DFT results

Crystal, Symmetry, System, Functional, Result
MnSrSb2 (100) surface, #129, "MnSrSb2-terminated, with MnSrSb2 beneath", r²SCAN+rVV10, vertical relaxation of surface strontium (negative towards the centre of the slab) -0.09 Å; vertical relaxation of surface manganese (negative towards the centre of the slab) -0.38 Å; vertical relaxation of surface antimony (negative towards the centre of the slab) 0.09 Å
C3H6KO7P (100) surface, #19, "terminated by KHO (out of KHO2), with HO, HO (out of HC2O), half a plane of O, P, 2 C (out of HC2O), O, H, O (out of KHO2) and H2C beneath", r²SCAN+rVV10, vertical relaxation of surface oxygen (negative towards the centre of the slab) -0.07 Å; vertical relaxation of surface potassium (negative towards the centre of the slab) -0.09 Å; vertical relaxation of surface hydrogen (negative towards the centre of the slab) -0.03 Å
Ni7Si8, P2/m, "(10-1) surface, ending in half a plane of Ni over Ni2Si2", DFT-r2SCAN, vertical relaxation of surface nickel (negative towards the centre of the slab) 0.03 Å
Zr2S, Pnnm, "(010) surface, ending in S (out of ZrS) over half a plane of Zr, Zr (out of ZrS), S, Zr, Zr2S, Zr, Zr, Zr2S, Zr, S, ZrS, 2 Zr, ZrS and S", DFT-r2SCAN, vertical relaxation of surface sulfur (negative towards the centre of the slab) -0.19 Å
CaLaBi6, P4/mmm, "(112) surface, ending in CaLaBi6 over CaLaBi6", r²SCAN+rVV10, vertical relaxation of surface bismuth (negative towards the centre of the slab) 0.01 Å; vertical relaxation of surface calcium (negative towards the centre of the slab) -0.13 Å; vertical relaxation of surface lanthanum (negative towards the centre of the slab) -0.32 Å
GaSrH5 (001) surface, #62, "Sr-terminated, with 2 H beneath", DFT-r2SCAN, vertical relaxation of surface strontium (negative towards the centre of the slab) -0.42 Å